Calculated properties

DFT (r2SCAN) run on AlSc3O6 (#148) finished: elongation of the equilibrium morphology = 1, particle flatness (Wulff model) = 1.01, E_f of a 5 nm nanoparticle = -3.584 eV per atom
DFT (r2SCAN) run on CaCu5-type Co5La finished: elongation of the equilibrium morphology = 1.15, particle flatness (Wulff model) = 1, area fraction of the dominant facet family in the Wulff shape = 33 %, weighted surface energy of the Wulff shape = 1.604 J m⁻², equilibrium crystal shape (ECS) sphericity Ψ = 0.97
DFT (r2SCAN) run on Si7C (#215) (remark: with most of the surface rearranged) finished: elongation of the equilibrium morphology = 1, particle flatness (Wulff model) = 1, area fraction of the dominant facet family in the Wulff shape = 67 %, weighted surface energy of the Wulff shape = 1.244 J m⁻², E_f of a 5 nm nanoparticle = 0.352 eV per atom, equilibrium crystal shape (ECS) sphericity Ψ = 0.97
DFT (r2SCAN) run on Zr4C3 (#12) finished: elongation of the equilibrium morphology = 1.16, particle flatness (Wulff model) = 1.41, area fraction of the dominant facet family in the Wulff shape = 31 %, weighted surface energy of the Wulff shape = 1.90 J m⁻², E_f of a 5 nm nanoparticle = -0.574 eV per atom, equilibrium crystal shape (ECS) sphericity Ψ = 0.88
DFT (r2SCAN) run on Sc2ZrN3 (P-3m1) finished: elongation of the equilibrium morphology = 1, particle flatness (Wulff model) = 1, area fraction of the dominant facet family in the Wulff shape = 100 %, weighted surface energy of the Wulff shape = 1.47 J m⁻², E_f of a 5 nm nanoparticle = -1.976 eV per atom, equilibrium crystal shape (ECS) sphericity Ψ = 0.81
r2SCAN+rVV10 run on In3ZnEr4 (#123) finished: elongation of the equilibrium morphology = 1.02, particle flatness (Wulff model) = 1, weighted surface energy of the Wulff shape = 1.26 J m⁻², E_f of a 5 nm nanoparticle = -0.316 eV per atom, equilibrium crystal shape (ECS) sphericity Ψ = 0.94
DFT (r2SCAN) run on U3Si2C2 (#139) finished: elongation of the equilibrium morphology = 1.09, particle flatness (Wulff model) = 1, weighted surface energy of the Wulff shape = 1.52 J m⁻², E_f of a 5 nm nanoparticle = -0.197 eV per atom, equilibrium crystal shape (ECS) sphericity Ψ = 0.95
DFT (r2SCAN) run on GaAgSc (#187) finished: elongation of the equilibrium morphology = 1, particle flatness (Wulff model) = 1.331, area fraction of the dominant facet family in the Wulff shape = 56 %, weighted surface energy of the Wulff shape = 1.28 J m⁻², E_f of a 5 nm nanoparticle = -0.280 eV per atom, equilibrium crystal shape (ECS) sphericity Ψ = 0.94
DFT (r2SCAN) run on D88 Zr5Si3 finished: elongation of the equilibrium morphology = 1, particle flatness (Wulff model) = 1.139, area fraction of the dominant facet family in the Wulff shape = 32 %, weighted surface energy of the Wulff shape = 1.98 J m⁻², E_f of a 5 nm nanoparticle = -0.571 eV per atom, equilibrium crystal shape (ECS) sphericity Ψ = 0.96
DFT (r2SCAN) run on CuTa2S4 (P3m1) finished: elongation of the equilibrium morphology = 1, area fraction of the dominant facet family in the Wulff shape = 91 %
DFT (r2SCAN) run on orthorhombic lanthanum yttrium oxide (#62) finished: elongation of the equilibrium morphology = 1.03, particle flatness (Wulff model) = 1.06, weighted surface energy of the Wulff shape = 1.16 J m⁻², E_f of a 5 nm nanoparticle = -3.619 eV per atom, equilibrium crystal shape (ECS) sphericity Ψ = 0.934
r2SCAN+rVV10 run on Hg2Ca3 (#127) finished: elongation of the equilibrium morphology = 1, particle flatness (Wulff model) = 1.022, area fraction of the dominant facet family in the Wulff shape = 33 %, weighted surface energy of the Wulff shape = 0.76 J m⁻², E_f of a 5 nm nanoparticle = -0.338 eV per atom, equilibrium crystal shape (ECS) sphericity Ψ = 0.97